BaNiFeF$_{7}$ in Cc by r2SCAN+U => density-of-states mass of conduction electrons 36 m₀, effective DOS N$_{c}$ (T = 300 K) 5.5e+21 per cm³, energy offset of the next same-spin conduction band 0.00 eV, hole density-of-states effective mass 28 m₀, valence-band effective DOS at 300 K 3.6e+21 per cm³, separation of the two highest valence bands in the VBM spin channel 0.00 eV
AgCoO3 in P-1 by r2SCAN+U => density-of-states mass of conduction electrons 4.6 m₀, effective DOS N$_{c}$ (T = 300 K) 2.4e+20 per cm³, CB1–CB2 separation 0.52 eV, m$_{h}$ 2.3 m₀, hole density-of-states effective mass 3.5 m₀, valence-band effective DOS at 300 K 1.7e+20 per cm³
LiTaF$_{6}$ in Fm$\bar{3}$m by DFT (r2SCAN) => density-of-states mass of conduction electrons 25 m₀, effective DOS N$_{c}$ (T = 300 K) 3.1e+21 per cm³, CB1–CB2 separation 0.00 eV, m$_{h}$ 4.3 m₀, hole density-of-states effective mass 19 m₀, valence-band effective DOS at 300 K 2e+21 per cm³
BaWF$_{6}$ in C2/m by r2SCAN+U => density-of-states mass of conduction electrons 18 m₀, effective DOS N$_{c}$ (T = 300 K) 1.9e+21 per cm³, energy offset of the next same-spin conduction band 2.36 eV, energy distance to the bottom of the conduction band of opposite spin 0.99 eV, m$_{h}$ 31 m₀, hole density-of-states effective mass 20 m₀
Ag3SiF7 in Cm by DFT (r2SCAN) => density-of-states mass of conduction electrons 0.61 m₀, effective DOS N$_{c}$ (T = 300 K) 1.2e+19 per cm³, CB1–CB2 separation 4.21 eV, m$_{h}$ 6.9 m₀, hole density-of-states effective mass 7.8 m₀, valence-band effective DOS at 300 K 5.5e+20 per cm³
C$_{11}$H$_{8}$Br$_{3}$O$_{7}$Re in P$\bar{1}$ by r2SCAN+rVV10 => density-of-states mass of conduction electrons 12 m₀, effective DOS N$_{c}$ (T = 300 K) 1.1e+21 per cm³, CB1–CB2 separation 0.03 eV, m$_{h}$ 4.6 m₀, hole density-of-states effective mass 4.6 m₀, valence-band effective DOS at 300 K 2.5e+20 per cm³
Li$_{2}$Dy$_{2}$HfS$_{6}$ in C2/m by DFT (r2SCAN) => density-of-states mass of conduction electrons 1.2 m₀, effective DOS N$_{c}$ (T = 300 K) 3.4e+19 per cm³, CB1–CB2 separation 0.37 eV, m$_{h}$ 1.0 m₀, hole density-of-states effective mass 2.7 m₀, valence-band effective DOS at 300 K 1.1e+20 per cm³
KNpF$_{4}$ in Cmmm by DFT (r2SCAN) => density-of-states mass of conduction electrons 11 m₀, effective DOS N$_{c}$ (T = 300 K) 8.5e+20 per cm³, energy offset of the next same-spin conduction band 0.01 eV, hole density-of-states effective mass 50 m₀, valence-band effective DOS at 300 K 8.8e+21 per cm³, separation of the two highest valence bands in the VBM spin channel 0.00 eV
monoclinic UCe2Tl2Se6 in C2/m by r2SCAN+rVV10 => density-of-states mass of conduction electrons 15 m₀, effective DOS N$_{c}$ (T = 300 K) 1.4e+21 per cm³, energy offset of the next same-spin conduction band 0.15 eV, hole density-of-states effective mass 24 m₀, valence-band effective DOS at 300 K 3e+21 per cm³, separation of the two highest valence bands in the VBM spin channel 0.01 eV
ZrMo2O8 in P-31c by r2SCAN+rVV10 => density-of-states mass of conduction electrons 2.0 m₀, effective DOS N$_{c}$ (T = 300 K) 7.3e+19 per cm³, CB1–CB2 separation 0.00 eV, m$_{h}$ 7.2 m₀, hole density-of-states effective mass 12 m₀, valence-band effective DOS at 300 K 1.1e+21 per cm³
CaAg$_{2}$SnS$_{4}$ in I222 by DFT (r2SCAN) => density-of-states mass of conduction electrons 0.36 m₀, effective DOS N$_{c}$ (T = 300 K) 5.5e+18 per cm³, CB1–CB2 separation 1.00 eV, m$_{h}$ 0.47 m₀, hole density-of-states effective mass 0.56 m₀, valence-band effective DOS at 300 K 1e+19 per cm³
Tl$_{3}$CdFe$_{2}$F$_{9}$ in C2 by r2SCAN+U => density-of-states mass of conduction electrons 0.58 m₀, effective DOS N$_{c}$ (T = 300 K) 1.1e+19 per cm³, energy offset of the next same-spin conduction band 1.09 eV, hole density-of-states effective mass 37 m₀, valence-band effective DOS at 300 K 5.6e+21 per cm³, separation of the two highest valence bands in the VBM spin channel 1.81 eV